## CoTiS$_2$ (Pnma)
DFT-r2SCAN results
E_above_hull: 131 meV per atom
atomisation energy per atom: 4.87 eV per atom
total density of states (TDOS) at E$_F$: 0.22 per eV per atom
bare linear specific-heat coefficient γ$_b$: 2.04 mJ/(mol K²)
mass per unit volume: 4.63 g/cc

## Y$_6$FeBi$_2$ (P-62m)
PBEsol+DMFT results
Sommerfeld coefficient: 26.991 mJ/(mol K²)

## Ba$_3$In$_2$(PO$_4$)$_4$ (P2$_1$/c)
DFT-r2SCAN results
constant-volume heat capacity (Cv, 50 K): 98 J/(mol K)
constant-volume heat capacity (Cv, 100 K): 212 J/(mol K)
constant-volume heat capacity (Cv, 200 K): 348 J/(mol K)
constant-volume heat capacity (Cv, 298 K): 430 J/(mol K)
constant-volume heat capacity (Cv, 600 K): 548 J/(mol K)
constant-volume heat capacity (Cv, 1000 K): 592 J/(mol K)

## Ca2NiWO6 (P21/c)
r2SCAN+U results
vibrational entropy at 50 K: 10 J/(mol K)
vibrational entropy at 100 K: 44 J/(mol K)
vibrational entropy at 200 K: 125 J/(mol K)
vibrational entropy at 298 K: 195 J/(mol K)
vibrational entropy at 600 K: 346 J/(mol K)
vibrational entropy at 1000 K: 467 J/(mol K)